First-principles data

scandium niobate [I41/a, tetragonal] / PBEsol / energy relative to the P-4m2 structure: -87.35 meV/atom